Computed values

BEEF-vdW gives Pd₃RhCo₆ (#38) (remark: another spin order may be lower) a total spin moment of 12.24 μB per formula unit.
HISS predicts that Sr₃FeSn₂O₉ (#164) has a total spin moment of 4.00 μB per formula unit.
r²SCAN+U predicts that Y₃AlO (#221) has a total spin moment of 0.00 μB per formula unit.
DFT-r2SCAN gives Sc16MgAl47 (I4/mmm) a total spin moment of 0.00 μB per formula unit.
r²SCAN+rVV10 predicts that cesium strontium chloride (#167) has a total spin moment of 0.00 μB per formula unit.
r²SCAN+rVV10 predicts that CoPb2I6 (C2/m) (remark: another spin order may be lower) has a total spin moment of 3.00 μB per formula unit.
DFT-r2SCAN gives Hf5TaN3 (C2/m) a total spin moment of 0.00 μB per formula unit.
DFT-PBE gives BaMn3S4 (P2/c) a total spin moment of 0.00 μB per formula unit.
PBEsol+SOC predicts that Co₂Ni₂GePb (#99) (remark: another spin order may be lower) has a total spin moment of 1.27 μB per formula unit.
DFT-r2SCAN gives Zr3V3SiAs2 (P-62m) (remark: another spin order may be lower) a total spin moment of 4.35 μB per formula unit.
DFT-PBEsol predicts that Mn₅Al₃ (#140) (remark: another spin order may be lower) has a total spin moment of 10.52 μB per formula unit.
r²SCAN+rVV10 predicts that VPb₂I₆ (#12) (remark: another spin order may be lower) has a total spin moment of 3.00 μB per formula unit.
r²SCAN+U predicts that calcium manganite (#139) has a total spin moment of 0.00 μB per formula unit.
r²SCAN+rVV10 predicts that PbThF₈ (#81) has a total spin moment of 0.00 μB per formula unit.
DFT-r2SCAN gives Ti₃IrPd₂ (#123) a total spin moment of 0.00 μB per formula unit.
r²SCAN+rVV10 gives MgAl₂SiN₄ (#7) a total spin moment of 0.00 μB per formula unit.